Computed values

O$_{4}$TiV$_{2}$ (space group Imma) | r2SCAN+U | magnetic moment: 0.00 μB per formula unit